Q: What does DFT (r2SCAN) give for HfCuBiS$_4$ (#74)?
A: The elastic stiffness C11 is 126 GPa, the elastic stiffness C12 is 40.1 GPa, the elastic stiffness C13 is 47.5 GPa, the elastic stiffness C22 is 98.7 GPa, the elastic stiffness C23 is 55.2 GPa and the elastic stiffness C33 is 120 GPa.

Q: What does DFT (r2SCAN) give for K$_2$Pt(H$_2$O$_2$)(CN)$_4$ (#15)?
A: The elastic stiffness C11 is 39.7 GPa, the elastic stiffness C12 is 19.8 GPa, the elastic stiffness C13 is 10.3 GPa, the elastic stiffness C22 is 43.8 GPa, the elastic stiffness C23 is 14.4 GPa and the elastic stiffness C33 is 18.7 GPa.